La<sub>3</sub>Sn<sub>7</sub> (Cmmm, #65) / r2SCAN meta-GGA / highest phonon frequency ω<sub>max</sub> 160 1/cm / ⟨ω<sub>ph</sub>⟩ 92 1/cm / Debye temperature from the mean phonon frequency 177 K / largest phonon band gap 0 1/cm / phonon zero-point energy E<sub>ZP</sub> 17.2 meV atom⁻¹ / isochoric specific heat capacity (298 K) 0.196 J/g·K
tau7-Fe<sub>2</sub>Al<sub>3</sub>Si<sub>3</sub> / r2SCAN meta-GGA / highest phonon frequency ω<sub>max</sub> 512 1/cm / ⟨ω<sub>ph</sub>⟩ 286 1/cm / Debye temperature from the mean phonon frequency 549 K / largest phonon band gap 11 1/cm / phonon zero-point energy E<sub>ZP</sub> 53.2 meV atom⁻¹ / isochoric specific heat capacity (298 K) 0.608 J/g·K
SrAg2 (Imma) / r2SCAN meta-GGA / highest phonon frequency ω<sub>max</sub> 143 1/cm / ⟨ω<sub>ph</sub>⟩ 90 1/cm / Debye temperature from the mean phonon frequency 173 K / largest phonon band gap 0 1/cm / phonon zero-point energy E<sub>ZP</sub> 16.8 meV atom⁻¹ / isochoric specific heat capacity (298 K) 0.242 J/g·K
hexagonal RbZnF3 (P63/mmc) / r2SCAN meta-GGA / highest phonon frequency ω<sub>max</sub> 510 1/cm / ⟨ω<sub>ph</sub>⟩ 208 1/cm / Debye temperature from the mean phonon frequency 398 K / largest phonon band gap 0 1/cm / phonon zero-point energy E<sub>ZP</sub> 38.6 meV atom⁻¹ / isochoric specific heat capacity (298 K) 0.543 J/g·K
La<sub>2</sub>AgP<sub>2</sub>O (C2/m, #12) / r2SCAN meta-GGA / highest phonon frequency ω<sub>max</sub> 450 1/cm / ⟨ω<sub>ph</sub>⟩ 192 1/cm / Debye temperature from the mean phonon frequency 368 K / largest phonon band gap 25 1/cm / phonon zero-point energy E<sub>ZP</sub> 35.7 meV atom⁻¹ / isochoric specific heat capacity (298 K) 0.295 J/g·K
HgZnS<sub>2</sub> (Pna2<sub>1</sub>, #33) / r2SCAN meta-GGA / highest phonon frequency ω<sub>max</sub> 329 1/cm / highest longitudinal-optic mode frequency at the Brillouin zone centre 329 1/cm / ⟨ω<sub>ph</sub>⟩ 179 1/cm / Debye temperature from the mean phonon frequency 343 K / largest phonon band gap 56 1/cm / phonon zero-point energy E<sub>ZP</sub> 33.2 meV atom⁻¹
BaCdS<sub>2</sub> (Pnma, #62) / r2SCAN+rVV10 / highest phonon frequency ω<sub>max</sub> 319 1/cm / highest longitudinal-optic mode frequency at the Brillouin zone centre 319 1/cm / ⟨ω<sub>ph</sub>⟩ 148 1/cm / Debye temperature from the mean phonon frequency 284 K / largest phonon band gap 0 1/cm / phonon zero-point energy E<sub>ZP</sub> 27.5 meV atom⁻¹
MgZnTe<sub>2</sub> (P3m1, #156) / r2SCAN+rVV10 / highest phonon frequency ω<sub>max</sub> 295 1/cm / highest longitudinal-optic mode frequency at the Brillouin zone centre 295 1/cm / ⟨ω<sub>ph</sub>⟩ 144 1/cm / Debye temperature from the mean phonon frequency 276 K / largest phonon band gap 61 1/cm / phonon zero-point energy E<sub>ZP</sub> 26.7 meV atom⁻¹
Be<sub>2</sub>PN<sub>3</sub> (Cmc2<sub>1</sub>, #36) / r2SCAN meta-GGA / highest phonon frequency ω<sub>max</sub> 1200 1/cm / highest longitudinal-optic mode frequency at the Brillouin zone centre 1200 1/cm / ⟨ω<sub>ph</sub>⟩ 654 1/cm / Debye temperature from the mean phonon frequency 1255 K / largest phonon band gap 12 1/cm / phonon zero-point energy E<sub>ZP</sub> 121.7 meV atom⁻¹
Sr<sub>3</sub>SiO<sub>5</sub> (P4/ncc, #130) / r2SCAN meta-GGA / highest phonon frequency ω<sub>max</sub> 994 1/cm / ⟨ω<sub>ph</sub>⟩ 340 1/cm / Debye temperature from the mean phonon frequency 652 K / largest phonon band gap 304 1/cm / phonon zero-point energy E<sub>ZP</sub> 63.2 meV atom⁻¹ / isochoric specific heat capacity (298 K) 0.473 J/g·K
Ca<sub>5</sub>TaN<sub>5</sub> (Pbcm, #57) / r2SCAN meta-GGA / highest phonon frequency ω<sub>max</sub> 830 1/cm / highest longitudinal-optic mode frequency at the Brillouin zone centre 830 1/cm / ⟨ω<sub>ph</sub>⟩ 313 1/cm / Debye temperature from the mean phonon frequency 600 K / largest phonon band gap 123 1/cm / phonon zero-point energy E<sub>ZP</sub> 58.2 meV atom⁻¹
TiRuSi (Pnma, #62) / r2SCAN meta-GGA (remark: may be too low, without LO-TO splitting) / highest phonon frequency ω<sub>max</sub> 445 1/cm
PdIn<sub>6</sub>Ga<sub>2</sub>O<sub>8</sub> (Fm-3m, #225) / r2SCAN meta-GGA / highest phonon frequency ω<sub>max</sub> 629 1/cm / ⟨ω<sub>ph</sub>⟩ 284 1/cm / Debye temperature from the mean phonon frequency 545 K / largest phonon band gap 14 1/cm / phonon zero-point energy E<sub>ZP</sub> 52.8 meV atom⁻¹ / isochoric specific heat capacity (298 K) 0.333 J/g·K
Cs<sub>3</sub>AgF<sub>7</sub> (P4/mbm, #127) / r2SCAN meta-GGA (remark: has imaginary modes; may be too low, without LO-TO splitting) / highest phonon frequency ω<sub>max</sub> 617 1/cm
CsHoZnSe<sub>3</sub> (Cmcm, #63) / r2SCAN+rVV10 / highest phonon frequency ω<sub>max</sub> 246 1/cm / highest longitudinal-optic mode frequency at the Brillouin zone centre 246 1/cm / ⟨ω<sub>ph</sub>⟩ 121 1/cm / Debye temperature from the mean phonon frequency 232 K / largest phonon band gap 14 1/cm / phonon zero-point energy E<sub>ZP</sub> 22.5 meV atom⁻¹
LiScS<sub>2</sub> (R-3m, #166) / r2SCAN meta-GGA / highest phonon frequency ω<sub>max</sub> 404 1/cm / highest longitudinal-optic mode frequency at the Brillouin zone centre 404 1/cm / ⟨ω<sub>ph</sub>⟩ 226 1/cm / Debye temperature from the mean phonon frequency 433 K / largest phonon band gap 0 1/cm / phonon zero-point energy E<sub>ZP</sub> 42.0 meV atom⁻¹
IrIn<sub>3</sub> (Pnma, #62) / r2SCAN meta-GGA / highest phonon frequency ω<sub>max</sub> 200 1/cm / ⟨ω<sub>ph</sub>⟩ 112 1/cm / Debye temperature from the mean phonon frequency 214 K / largest phonon band gap 0 1/cm / phonon zero-point energy E<sub>ZP</sub> 20.8 meV atom⁻¹ / isochoric specific heat capacity (298 K) 0.181 J/g·K
PtS<sub>2</sub> (Pbca, #61) / r2SCAN+rVV10 (remark: has imaginary modes) / highest phonon frequency ω<sub>max</sub> 464 1/cm
Hf(AsO<sub>4</sub>)F (C2/m, #12) / r2SCAN meta-GGA / highest phonon frequency ω<sub>max</sub> 1056 1/cm / highest longitudinal-optic mode frequency at the Brillouin zone centre 1056 1/cm / ⟨ω<sub>ph</sub>⟩ 393 1/cm / Debye temperature from the mean phonon frequency 753 K / largest phonon band gap 164 1/cm / phonon zero-point energy E<sub>ZP</sub> 73.0 meV atom⁻¹
SrAl<sub>4</sub>O<sub>7</sub> (Pmn2<sub>1</sub>, #31) / r2SCAN meta-GGA / highest phonon frequency ω<sub>max</sub> 978 1/cm / highest longitudinal-optic mode frequency at the Brillouin zone centre 978 1/cm / ⟨ω<sub>ph</sub>⟩ 455 1/cm / Debye temperature from the mean phonon frequency 873 K / largest phonon band gap 35 1/cm / phonon zero-point energy E<sub>ZP</sub> 84.6 meV atom⁻¹
Mn<sub>3</sub>GaVSe<sub>8</sub> (R3m, #160) / r2SCAN meta-GGA / highest phonon frequency ω<sub>max</sub> 272 1/cm / ⟨ω<sub>ph</sub>⟩ 150 1/cm / Debye temperature from the mean phonon frequency 287 K / largest phonon band gap 0 1/cm / phonon zero-point energy E<sub>ZP</sub> 27.9 meV atom⁻¹ / isochoric specific heat capacity (298 K) 0.336 J/g·K
Ni<sub>3</sub>P (Cmcm, #63) / r2SCAN meta-GGA / highest phonon frequency ω<sub>max</sub> 448 1/cm / ⟨ω<sub>ph</sub>⟩ 237 1/cm / Debye temperature from the mean phonon frequency 454 K / largest phonon band gap 34 1/cm / phonon zero-point energy E<sub>ZP</sub> 44.0 meV atom⁻¹ / isochoric specific heat capacity (298 K) 0.427 J/g·K
AgIn<sub>5</sub>Se<sub>4</sub>S<sub>4</sub> (P-42m, #111) / r2SCAN+rVV10 / highest phonon frequency ω<sub>max</sub> 325 1/cm / highest longitudinal-optic mode frequency at the Brillouin zone centre 325 1/cm / ⟨ω<sub>ph</sub>⟩ 160 1/cm / Debye temperature from the mean phonon frequency 306 K / largest phonon band gap 36 1/cm / phonon zero-point energy E<sub>ZP</sub> 29.7 meV atom⁻¹
Mg2CdZn2Se5 (Imm2) / r2SCAN+rVV10 / highest phonon frequency ω<sub>max</sub> 327 1/cm / highest longitudinal-optic mode frequency at the Brillouin zone centre 327 1/cm / ⟨ω<sub>ph</sub>⟩ 164 1/cm / Debye temperature from the mean phonon frequency 314 K / largest phonon band gap 40 1/cm / phonon zero-point energy E<sub>ZP</sub> 30.5 meV atom⁻¹